DFT results

compound & space group & case & functional & result & lab value \\
\hline
ordered GeS1.5Se0.5 & - & two-dimensional structure & HSE06 hybrid DFT & computed direct gap Eg,dir 1.071 eV; directional harmonic mean hole mass ⟨1/mh*⟩⁻¹ 0.263 m0 & - \\
monoclinic Ca4PBiBr2 & P2/m, monoclinic & - & HSE06 hybrid DFT & computed direct gap Eg,dir 1.311 eV & - \\
rhombohedral calcium fluorosilicate & R-3, rhombohedral & +2% uniaxial strain along [0001], other dimensions held & DFT-LDA & computed direct gap Eg,dir 7.176 eV & - \\
orthorhombic Bi2GeO5 & Cmc21, orthorhombic & +0.75% biaxial strain in the (100) plane & HSE12s & computed direct gap Eg,dir 3.951 eV & Bi2GeO5 (orthorhombic, Cmc21): optical gap = 3.35 eV (powder, nanostructure, from absorption edge near 370 nm, nanosheet microflowers, UV-vis diffuse reflectance) \\
tetragonal BeZn3Te4 & I-42m, tetragonal & +2% biaxial strain in the (001) plane & HSE06 hybrid DFT & computed direct gap Eg,dir 2.544 eV & - \\
orthorhombic Cs3AuGe4 & Pmmn, orthorhombic & +1.2% biaxial strain in the (001) plane & r2SCAN meta-GGA & computed direct gap Eg,dir 1.189 eV & - \\
Mg2Ga2S2Se3 & P-3m1 & sheet, 2 layers & HSE06+D3 & computed direct gap Eg,dir 1.736 eV; directional harmonic mean hole mass ⟨1/mh*⟩⁻¹ 0.375 m0 & - \\
cubic TiPdPb & F-43m, cubic & - & SCAN+rVV10 & computed direct gap Eg,dir 1.283 eV & - \\
trigonal Pb5SnS5Te & P3m1, trigonal & -1.5% biaxial strain in the (0001) plane & HSE06 hybrid DFT & computed direct gap Eg,dir 0.896 eV & - \\
rock-salt magnesium selenide & - & +3.6% shear strain between [110] and [001] & HSE03 & computed direct gap Eg,dir 3.171 eV; E_strain 3.812 meV/atom; shear stress 1.675 GPa & unstrained MgSe (zincblende, F-43m): band gap = 4.0 eV \\
orthorhombic ordered In0.875Al0.125P & Amm2, orthorhombic & - & HSE12 & computed direct gap Eg,dir 1.947 eV & - \\
BaCF & C2/m & - & HSE06 hybrid DFT & computed direct gap Eg,dir 4.814 eV & - \\